Calculated properties

[LDA] Ni2Cu2Al3 (space group R3m), Pd substituting for Ni (site 2 of 2), 25% Pd: average DOS within approximately ±0.4 eV of the Fermi level = 0.495 states/eV per atom
[HSE06] Ag₂ZnSnSe₂Te₂ (space group C2): calculated band gap = 0.5 eV
[r²SCAN+U] Ni₅O₈ (space group R3̄m), at 600 K: lattice thermal conductivity (κl) along [100] = 17 W/mK, lattice thermal conductivity along the b axis = 17 W/mK, κL along c = 5.4 W/mK
[r²SCAN + SOC] Cu₂MnBr₆ (space group C2/c): spin magnetization μ₀M = 0.15 T
[r²SCAN+rVV10 with HSE06 band edges] WSi₂(001) on top of VFeSb(110) (remark: this method failed a lab check: a barrier's change between two metals on one substrate): ΦBn = 0.43 eV, ΦBp = 1.01 eV
[r2SCAN] BaBF₅ (space group Pmn2₁): CBM effective mass = 0.59 m_e
[r2SCAN] Y₃ScCu₄ (space group P4/mmm), neutral Sc vacancy (V_Sc), Sc-rich: unrelaxed defect formation energy = 2.91 eV
[PBEsol] Be₃Zn₃SeTe₅ (space group P3m1): elastic constant C13 = 28.39 GPa, elastic constant C33 = 126.0 GPa, elastic constant C44 = 24.75 GPa, Poisson's ratio from the Hill-averaged bulk and shear moduli = 0.271, longitudinal sound speed in the polycrystalline material = 4.250 km s⁻¹, transverse elastic wave velocity in the polycrystal = 2.383 km s⁻¹
[r²SCAN+rVV10] GeSb₂Se₄ (space group R3m), at 300 K: median mean free path (MFP) of heat-conducting phonons = 6.6 nm, median heat-carrier speed = 1.6 km s⁻¹, κ-weighted median phonon relaxation time = 4.6 ps
[r2SCAN] LiSr₃Be₃(BO₃)₃F₄ (space group R3m), at 600 K: κL = 1.3 W/mK, κL (isotopically pure) = 1.3 W/mK, lattice thermal conductivity κL for 100 nm grains = 1.3 W/mK, thermal diffusivity α (lattice only) = 0.42 mm²/s, volumetric heat capacity at constant volume = 3.12 MJ/(m³ K), heat-capacity-weighted anharmonic phonon linewidth as a percentage of frequency = 6.0
[r²SCAN with HSE06 band edges] Tl₂(IO₃)₃ (space group P1̄), O vacancy (V_O), site 2i at 0.41 0.2 0.41, in equilibrium with the phases into which the crystal would decompose (remark: further charges may be stable; From another starting structure this defect rearranged the whole cell, so a lower form exists, its energies are upper limits, and its levels may be wrong): formation energy (charge +2, Fermi level at VBM) = -0.99 eV, formation energy (charge +1, Fermi level at VBM) = 0.38 eV, formation energy (charge 0, Fermi level at VBM) = 1.39 eV
[LDA] α-CdP₂, P-site Te (Te_P) (site 2 of 2), 1 in 16: ΔE_sub = 1.4 eV
[r2SCAN] half-Heusler LiMgP: cell volume per atom = 18 Å^3/atom
[r²SCAN with HSE06's shift] amorphous Se₈₀P₁₀Te₁₀ (remark: a learned potential made the glass): RI at 1550 nm = 2.931
[r²SCAN+rVV10] film of BaZnO₂(101̄0) on PbTi₃O₇(001): separation work = 1.85 J m-2, shortest nearest-neighbour distance across the interface = 1.80 Å, dipole-induced potential shift at the interface = -1.30 eV
[QSGW] CaZnO₂ (space group Pnma): minimum direct band gap (QSGW) = 5.70 eV
[r²SCAN+rVV10] BiScS₂ (space group P1): CBM effective mass = 0.53 m_e
[r2SCAN] La2N2Te (space group C2/c): occupation n_5s per Te atom = 1.6, centroid of the occupied Te 5s PDOS (E_VBM = 0) = -11.00 eV, occupation n_5p per Te atom = 4.5, centroid of the occupied Te 5p PDOS (E_VBM = 0) = -2.59 eV
[r²SCAN+rVV10] LiPd(IO3)4 (space group P-1): cell volume per atom = 14 Å^3/atom
[TPSS] Hg₄SSeTe₂ (space group P4̄2m) (remark: doubtful: it includes the strain energy of another functional's geometry): formation energy from the elements = -0.1 eV/atom
[r2SCAN] Ni₂Rh₇Ir₂ (space group P1̄): size of the spin moment per nickel atom with spin-orbit interaction included = 0.70 Bohr magnetons, size of the spin moment per rhodium atom with spin-orbit interaction included = 0.18 Bohr magnetons, spin contribution to the total magnetic moment with SOC = 2.67 μB per formula unit
[r2SCAN] HfOS (space group P4/nmm): bulk modulus B0 = 187 GPa
[HSE06 + SOC] RbAl(NH₂)₄ (space group P4/n), holes (remark: The holes are so heavy that they may hop rather than move in bands, which the calculation assumes): Seebeck coefficient (1e+18 cm⁻³ doping, 900 K) = 820 μV/K, Seebeck coefficient (1e+19 cm⁻³ doping, 900 K) = 622 μV/K, Seebeck coefficient (1e+20 cm⁻³ doping, 900 K) = 423 μV/K, Seebeck coefficient (1e+21 cm⁻³ doping, 900 K) = 221 μV/K
[r²SCAN+SOC] CaAu₂Ge₂ (space group I4/mmm), neutral H at an interstitial site (Hᵢ), 25-atom cell: average DOS within approximately ±0.4 eV of the Fermi level = 0.298 states/eV per atom